Sm3Au3Bi4 (space group #220) by r2SCAN+rVV10 => unit-cell volume (40 atoms) 1041 Å³
Nb2Ru5Ir (space group #38) by r²SCAN => unit-cell volume 233.2 Å³, number of formula units Z 2
AlTiNbO6 (space group I4) by GGA-PBEsol => unit-cell volume (Z = 8) 916.6 Å³
La2ScRh3Ge4 (space group #115) by r²SCAN => unit-cell volume 197.6 Å³, number of formula units Z 1, volume per atom 19.76 Å³